[r²SCAN with HSE06 band edges] berlinite (AlPO4) (P3121), N on O's site, site 6c at 0.16 0.74 0.78: ε(+/0) − Ev = 1.41 eV, Ec − ε(+/0) = 6.30 eV, ε(0/-) − Ev = 3.71 eV, Ec − ε(0/-) = 4.00 eV